We ran r2SCAN+rVV10 on RhNb5Te12 (C2/m) and found that its Rh 4d projected DOS at the Fermi level (states/eV per Rh atom) is 0.17, its Nb 4d projected DOS at the Fermi level (states/eV per Nb atom) is 0.90, its Te 5s projected DOS at the Fermi level (states/eV per Te atom) is 0.008 and its Te 5p projected DOS at the Fermi level (states/eV per Te atom) is 0.24. When ScNiRhIn (F-43m) is calculated with DFT (r2SCAN), the plasma frequency is 5.04 eV, the root mean square (RMS) electron velocity on the Fermi surface is 4.41 ×10⁵ m/s, the product of resistivity and mean free path is 9.93 ×10⁻¹⁶ Ω m² and the degree of transport spin polarisation is 38 %. We ran r2SCAN-L on Ac4SeS3Br4 (I-42m) (remark: doubtful: it includes the strain energy of another functional's geometry) and found that its AcSBr–AcSeBr mixing energy (P4/nmm endmembers as reference) is 3.994 meV per atom. We ran r2SCAN+rVV10 on PbSe(100) [Fm-3m] covered by Si(100) [Fd-3m] and found that its ideal work of separation is 0.988 J/m^2, its d_min (film–substrate) is 2.29 angstrom and its interface dipole potential is 0.506 eV. When CaTaNO2 (P4mm) is calculated with HISS+SOC, the elastic tensor component C33 is 83.91 GPa, the elastic tensor component C44 is 68.15 GPa, the Poisson's ratio (Voigt–Reuss–Hill average) is 0.280, the longitudinal acoustic velocity (polycrystalline average) is 5.330 km s⁻¹, the S-wave velocity of the polycrystalline material is 2.946 km s⁻¹ and the Debye temperature derived from elastic moduli is 414.3 K. We ran r2SCAN with HSE06 band edges on Li incorporated on the Ca sublattice (Li_Ca) in Ca2MgO3 (P-3m1) (remark: further charges may be stable) and found that its emission linewidth at 300 K for electron capture by the 0 charge state is 0.67 eV. When KCl(100) [Fm-3m] covered by RuAl(100) [Pm-3m] is calculated with r2SCAN+rVV10, the d_min (film–substrate) is 2.55 angstrom and the interface dipole potential is 2.13 eV. We ran r2SCAN+U on Cr3Sb(PO4)6 (P1) and found that its antimony electric field gradient (Vzz) is 1.44 ×10²¹ V/m², its EFG asymmetry (Sb) is 0.97, its Sb NQCC (absolute value) is 19.0 MHz and its position of the highest-frequency peak in the antimony NQR spectrum is 5.04 MHz. We ran hybrid DFT (HSE06) on O incorporated on the P sublattice next to N incorporated on the P sublattice (O_P–N_P) in 3C-gallium phosphide and found that its transition level ε(0/+) measured from the VBM is 1.30 eV, its donor ionization energy (0/+) is 0.94 eV, its acceptor ionization energy (-/0) is 1.39 eV and its transition level ε(-/0) measured down from the CBM is 0.84 eV. When Dy on Ag's site in AgSnO(AsO4) (C2/c) (in equilibrium with the phases into which the crystal would decompose) is calculated with r2SCAN with HSE06 band edges (remark: further charges may be stable), the defect formation energy at mid-gap is 1.26 eV. We ran DFT (r2SCAN) on Sr3Rh2O6 (R-3c) (temperature: 300 K) and found that its upper cut-off frequency enclosing 50% of the integrated spectral thermal conductivity κ(ω) is 67 1/cm and its upper cut-off frequency enclosing 90% of the integrated spectral thermal conductivity κ(ω) is 199 1/cm. We ran HISS on the (11-20) face of Mo4GaGeC2 (P-6m2) (4.6-Å-thick slab) and found that its work function φ is 4.15 eV. When C8H24N7Ta (C2/m) is calculated with hybrid DFT (HSE06), the theoretical E_gap is 3.08 eV. When CaHfO3/BiAl0.5Y0.5O3 on CaHfO3(001) is calculated with a dielectric-dependent hybrid with spin–orbit coupling, the valence band offset (CaHfO3 relative to BiAl0.5Y0.5O3) is -0.982 eV, the theoretical energy gap of CaHfO3 is 6.698 eV and the theoretical energy gap of BiAl0.5Y0.5O3 is 3.587 eV. We ran r2SCAN+rVV10 on AcIBrF (R3m) and found that its VB1–VB2 splitting is 0.00 eV. We ran r2SCAN with HSE06 band edges on a La4Rh3 contact on GaAs(100) (remark: this method failed its lab check) and found that its n-type Schottky barrier is 0.28 eV and its p-type Schottky barrier is 0.95 eV. When the Mössbauer signal from 121Sb nuclei in KAg2SbSe4 (I-42m) is calculated with r2SCAN+rVV10, the Sb isomer shift δ (vs. InSb) is 0.94 mm/s, the Sb quadrupole interaction eQV_zz is -0.71 mm/s, the antimony electric field gradient (Vzz) is 1.62 ×10²¹ V/m² and the EFG asymmetry (Sb) is 0.00. When Ag2CdSiSeTe3 (Cm) (ε_biax = -3.6% in the (100) plane, all other strains zero) is calculated with DFT-PBEsol, the energy difference ΔE with respect to the unstrained lattice is 23.91 meV per atom and the half-trace of the in-plane stress tensor (compression negative) is -3.599 GPa. When BaHgSnS4 (Pnn2) is calculated with r2SCAN+rVV10, the density of states effective mass for electrons is 0.41 m_0, the effective density of states at the conduction band edge at 300 K is 6.6e+18 per cm³, the energy of the next conduction band above the lowest one is 0.17 eV, the effective mass of a hole (m*h) is 1.9 m_0, the hole density-of-states effective mass is 2.2 m_0 and the effective DOS Nv (T = 300 K) is 8.4e+19 per cm³. When LaThN2I (P21/m) is calculated with r2SCAN+rVV10, the electron band mass is 0.86 m_0. When Ti3MoCo2 (P4/mmm) is calculated with DFT (r2SCAN), the crystal density is 7.00 g/cm3. We ran r2SCAN shifted to the HSE06 gap on Li3Ce2USe6 (C2/m) and found that its theoretical onset–gap separation (E_onset − E_gap) is 0.06 eV, its absorption threshold for vertical transitions at α = 10 μm⁻¹ is 1.38 eV, its 589 nm absorption coefficient due to k-conserving transitions is 7.2 per μm and its ideal PCE at 0.5 μm absorber thickness (direct transitions only) is 29.1 %. When Fe3Sn on amorphous HfO2 is calculated with r2SCAN with HSE06 band edges (remark: a learned potential made the glass; doubtful), the p-type Schottky barrier is 3.45 eV. We ran DFT (r2SCAN) on La2Mn2Si2C (C2/m) and found that its normalized first moment of the occupied Si 3p projected density of states about EF is -2.51 eV, its 2p orbital population per C atom (occupied states) is 3.2 and its normalized first moment of the occupied C 2p projected density of states about EF is -3.36 eV. We ran WC on Lu2PdAg (P4/mmm) (+1.5% uniaxial strain parallel to [110]) (remark: doubtful) and found that its N(E) within ~0.2 eV of EF is 0.570 states/eV per atom and its ⟨vF⟩ is 6.531 10⁵ m/s. We ran DFT (LDA) on ZnWN2 (P63/mmc) (under biaxial strain of -2.25% in the (10-10) plane) and found that its theoretical E_gap is 0.40 eV. Experiment gives unstrained SiC (phase not stated) a static permittivity of 9.75. We ran r2SCAN+D3(BJ)-ATM on 8H-silicon carbide (-1.5% uniaxial strain parallel to [1-100]) and found that its εs is 9.8. When Na2SrPuSe4 (P2/m) is calculated with r2SCAN+rVV10, the average volume per atom is 27.0 Å^3/atom. When BaGeSe2 (Pmc21) is calculated with DFT (r2SCAN), the NLO coefficient d_powder is 30.3 pm/V, the maximum SHG coefficient d for parallel pump and harmonic polarizations is 52.8 pm/V and the Miller δ is 0.076 pm/V. When Hg2CdS3 (Cc) is calculated with r2SCAN with spin–orbit coupling (remark: The undoped crystal's own electrons and holes change the coefficient by 10 μV/K or more up to 10¹⁹ per cm³ at 600 K and up to 10¹⁹ at 900 K, and the second set's often at heavier doping and lower temperature too. Those values, of which some even have their sign reversed, hang on the gap, and on giving electrons and holes the same relaxation time. r2SCAN usually makes a gap too narrow. HSE06 gives these bands a gap of 0.94 eV), the undoped electrical conductivity over relaxation time at 300 K is 0.0025 ×10¹⁸ per Ω m s, the undoped electrical conductivity over relaxation time at 600 K is 0.17 ×10¹⁸ per Ω m s and the undoped electrical conductivity over relaxation time at 900 K is 0.80 ×10¹⁸ per Ω m s. We ran r2SCAN+U+rVV10 on CrSbF10 (P21/c) and found that its me* along b is 42 m_0. We ran DFT (r2SCAN) on Sc2Ir3Al (Cmmm) and found that its intrinsic resistivity at 300 K is 4.9 μΩ cm.